Task: estimate the r²SCAN result for U2CoSb4 (P-4m2).
Answer: net moment 0.00 μB/formula unit

Q: What does LDA give for MnFe2Ni3 (P2/m) (remark: another spin order may be lower)?
A: The net moment is 8.13 μB/formula unit.

Q: What does r2SCAN+rVV10 give for Na2Ti3Br8 (R3m)?
A: The net moment is 0.00 μB/formula unit.

Q: What does r²SCAN give for BaZn(BO3)F (P-6)?
A: The net moment is 0.00 μB/formula unit.

Task: estimate the r²SCAN result for Fe6NiSn (R-3m).
Answer: net moment 17.07 μB/formula unit

Task: estimate the r2SCAN+U result for FeNbV2O8 (Cmmm).
Answer: net moment 0.00 μB/formula unit

Q: What does MS-B86bl give for Cu2CrGeSe4 (I-42m) (remark: another spin order may be lower)?
A: The net moment is 4.00 μB/formula unit.

Task: estimate the GGA-PBE result for Bi2RuFeO6 (R3) (remark: another spin order may be lower).
Answer: net moment 3.96 μB/formula unit

Task: estimate the BEEF-vdW result for half-Heusler TiCoSb (F-43m).
Answer: net moment 0.00 μB/formula unit

Task: estimate the LDA result for CrPt2In (P4/mmm).
Answer: net moment 0.00 μB/formula unit

Q: What does BLYP give for Ba4NiSbO8 (Cmmm) (remark: other calculations of this phase find no net moment)?
A: The net moment is 1.05 μB/formula unit.

Task: estimate the r²SCAN result for MnPdNi4 (P4mm) (remark: another spin order may be lower).
Answer: net moment 7.07 μB/formula unit

Task: estimate the r2SCAN+D3(BJ) result for Zr3V3C5N (P4/mmm) (remark: another spin order may be lower).
Answer: net moment 2.20 μB/formula unit

Q: What does HSE06+D3 give for K3Cu4Te4 (P63/mmc)?
A: The net moment is 0.00 μB/formula unit.

Q: What does r²SCAN give for CuAl2PN4 (I-4)?
A: The net moment is 0.00 μB/formula unit.

Q: What does GGA-PBEsol give for YGdAl4 (F-43m)?
A: The net moment is 7.54 μB/formula unit.

Task: estimate the r2SCAN+rVV10 result for thallium gallium telluride (TlGaTe2) (I4/mcm).
Answer: net moment 0.00 μB/formula unit

Task: estimate the r2SCAN+U result for nickel(II) iodate (Ni(IO3)2) (Pa-3).
Answer: net moment 2.00 μB/formula unit

Task: estimate the r²SCAN result for Zr5Bi (Cmmm).
Answer: net moment 0.38 μB/formula unit

Q: What does r2SCAN+rVV10 give for Fe5GeTe2 (I4/mmm)?
A: The net moment is 12.94 μB/formula unit.

Q: What does r²SCAN give for Tl2CuCdScTe4 (Cm)?
A: The net moment is 0.00 μB/formula unit.

Q: What does optB86b-vdW give for Pt4Zn3Ga (Pmmm)?
A: The net moment is 0.00 μB/formula unit.

Task: estimate the r2SCAN+rVV10 result for Na4CaBi2 (R-3m).
Answer: net moment 0.00 μB/formula unit

Q: What does HSE03 give for Ba2RuTaO6 (P4/mmm) (remark: another spin order may be lower)?
A: The net moment is 1.12 μB/formula unit.

Q: What does r2SCAN+rVV10 give for Cs2LiRhF6 (Fm-3m)?
A: The net moment is 0.00 μB/formula unit.

Q: What does rev-vdW-DF2 give for Hf2VS4Te2 (Cm) (remark: another spin order may be lower)?
A: The net moment is 1.24 μB/formula unit.

Task: estimate the PBE0 result for BaSr2F6 (P-3m1).
Answer: net moment 0.00 μB/formula unit

Q: What does PBEsol+U+SOC give for MoInO4 (Cmmm)?
A: The net moment is 1.00 μB/formula unit.

Q: What does r2SCAN+rVV10 give for YScRh2Te2 (Pmn21)?
A: The net moment is 0.00 μB/formula unit.

Q: What does r2SCAN+rVV10 give for Cd2Nb2O7 (Fd-3m)?
A: The net moment is 0.00 μB/formula unit.

Q: What does r²SCAN give for Zr2Ni17 (R-3m)?
A: The net moment is 7.28 μB/formula unit.

Task: estimate the r2SCANh result for xenotime-type lutetium arsenate.
Answer: net moment 0.00 μB/formula unit